Computed values

r2SCAN run on TaRh6Sb (P4/mmm) finished: crystallographic density D_x = 12.91 g/cc, decomposition energy (negative if stable) = -11 meV atom⁻¹, atomisation energy per atom = 5.87 eV per atom, density of states at the Fermi level = 0.54 per eV per atom
HSE06+D3 run on C14H20CuF12N2O2 (P2/c), pressure: 1.5 GPa finished: crystallographic density D_x = 2.027 g/cc, average nearest-neighbor distance ⟨d_NN⟩ = 1.200 Å, shortest N–X distance (X in the first shell) = 1.016 Å, d_max from N to its first coordination shell = 1.016 Å, relative volume variation = -9.311 %